KCu2InCl6 (space group R-3) was studied in r²SCAN+rVV10, where its mean Bader charge (K) equals 0.86 e, its mean Bader charge (Cu) equals 0.66 e, its mean Bader charge (In) equals 1.72 e and its mean Bader charge (Cl) equals -0.65 e.

Within HSE06+SOC, electrons in the conduction band of orthorhombic ZnGeN2 (space group Pna21) is found to have a Seebeck coefficient at 900 K (doping 1e+18 per cm³) of -444 μV/K, a Seebeck coefficient at 900 K (doping 1e+19 per cm³) of -251 μV/K and a Seebeck coefficient at 900 K (doping 1e+20 per cm³) of -94 μV/K.

Chromium incorporated on the tellurium sublattice (Cr_{Te}) in Ge(TeO3)2 (space group P21/c) was studied in DD-RSH-CAM, where its transition level below conduction band (+2/+1) equals 6.68 eV, its transition level above valence band (+1/0) equals 2.01 eV, its transition level below conduction band (+1/0) equals 4.81 eV, its transition level above valence band (0/-1) equals 2.47 eV and its transition level below conduction band (0/-1) equals 4.35 eV.

CaY2Po4 (space group P2/m) was studied in r²SCAN+rVV10, where its distance to the next valence band equals 0.01 eV.

Rb2PtTe2 (space group Immm) was studied in DFT-PBEsol (remark: without LO-TO splitting), where its highest zone-center phonon equals 187 cm-1.

Within SevenNet-l3i5 (machine-learned potential), BaAgSbSe3 (space group P21/m) is found to have a lowest optical phonon at the zone centre (negative if imaginary) of 14.10 cm⁻¹.

SrMnIn3 (space group Pm-3m) (under uniaxial strain of +2% in the [001] direction) was studied in DFT-PBEsol, where its volume equals 26 Å³/atom.

SnWO5 (space group P1) was studied in r²SCAN+rVV10, where its volume equals 12 Å³/atom.

Within r²SCAN+rVV10, 1L MoSSe (S side down) in contact with copper(111) is found to have a unrelaxed work of separation of 0.980 J/m², a spacing of 2.33 Å, a work function of the contact of 5.03 eV and a change of vacuum level on adding the sheet of -0.969 eV.

Within DFT-r2SCAN, K3Na3Nb8O15(PO4)5 (space group R32) is found to have a gap slope with pressure of -1.2 meV/GPa, a calculated gap slope with log volume of 0.12 eV, a calculated least direct gap slope with log volume of 0.16 eV and a hydrostatic bulk modulus of 105 GPa.

A two-dimensional (2D) nanosheet of Mn2SSe2 (double layer, interlayer rotation 180°, Se at the S top site) was studied in r²SCAN+rVV10, where its magnetic moment equals 1.6 μB/atom.

Interstitial Zn in CdZn3Te4 (space group P-43m) was studied in DFT-HSE06, where its transition level above valence band (+2/+1) equals 1.28 eV, its transition level below conduction band (+2/+1) equals 0.76 eV, its transition level above valence band (+1/0) equals 1.57 eV and its transition level below conduction band (+1/0) equals 0.47 eV.

Ca2IrIn8 (space group P4/mmm) was studied in DFT-r2SCAN (remark: metallic, and in good metals electrons carry most of the heat), where its bulk over shear modulus equals 1.74, its longitudinal sound speed equals 3.67 km/s, its transverse sound speed equals 2.09 km/s, its mean sound speed equals 2.33 km/s, its Debye temperature equals 240 K and its minimum lattice thermal conductivity equals 0.52 W/(m K).

Sc5Pd6Cu (space group Immm) was studied in DFT-r2SCAN, where its colour CIELAB (L*) equals 69, its colour CIELAB (a*) equals 4, its colour CIELAB (b*) equals 6 and its colour CIELAB (C*) equals 8.

BaPdCu2 (space group R3m) was studied in DFT-r2SCAN, where its states at the Fermi level equals 0.44 per eV per atom.

CaGa2SnO6 (space group R-3) was studied in DFT-r2SCAN, where its mean Bader basin volume (Ca) equals 12.8 Å³, its mean Bader basin volume (Ga) equals 7.4 Å³, its mean Bader basin volume (Sn) equals 10.0 Å³ and its mean Bader basin volume (O) equals 15.2 Å³.

melt-quenched amorphous (TiO2)0.84(PbO)0.08(WO3)0.08 was studied in r²SCAN+rVV10 (remark: a learned potential made the glass), where its Cahill-Pohl minimum thermal conductivity at 300 K equals 1.0 W/(m K), its Cahill-Pohl minimum thermal conductivity at high temperature equals 1.2 W/(m K), its longitudinal speed of sound equals 5.36 km/s and its transverse speed of sound equals 2.82 km/s.

In4Al2Sb3As3 (space group P-4m2) (constrained to the In4Ga2Sb3As3 lattice) was studied in DFT-HSE06, where its calculated band gap equals 0.5 eV.

Within r²SCAN+U, BaTm2NiO5 (space group Pnma) is found to have an electrons per atom (filled shells, Ba 5p) of 5.8, a band centre from the valence band top (filled shells, Ba 5p) of -11.31 eV, an electrons per atom (filled shells, Tm 5d) of 1.3, a band centre from the valence band top (filled shells, Tm 5d) of -3.14 eV, an electrons per atom (filled shells, Ni 3d) of 8.2 and a band centre from the valence band top (filled shells, Ni 3d) of -3.14 eV.

BaZrTeO6 (space group P312) was studied in DFT-r2SCAN, where its magnetic moment equals 0.0 μB/atom.

PbNi(BO3)2 (space group R-3) (start: r²SCAN) was studied in G0W0@r²SCAN, where its band gap by G0W0 from r2SCAN equals 2.67 eV, its least direct gap within one spin by G0W0 from r2SCAN equals 2.76 eV, its splitting of the conduction edge between the spins by G0W0 from r2SCAN equals 0.00 eV and its splitting of the valence edge between the spins by G0W0 from r2SCAN equals 0.00 eV.

Within DFT-r2SCAN, Ca4YO(BO3)3 (space group Cm) (remark: signs depend on the cell's orientation) is found to have an electrons' part of the Pockels coefficient (r62) of -0.76 pm/V, an electrons' part of the Pockels coefficient (r33) of 0.30 pm/V, an electrons' part of the Pockels coefficient (r21) of -0.77 pm/V, an electrons' part of the Pockels coefficient (r31) of 0.41 pm/V, an electrons' part of the Pockels coefficient (r42) of -0.49 pm/V and an electrons' part of the Pockels coefficient (r11) of 0.25 pm/V.

ordered Y3PTe1.5S0.5 (space group C2/m) was studied in r²SCAN+rVV10, where its formation energy equals -1.9 eV/atom.

an ilmenite-type ZnGeO3(10-11) slab (space group R-3) (film thickness 12.4 Å) was studied in DFT (LDA), where its calculated band gap equals 1.8 eV.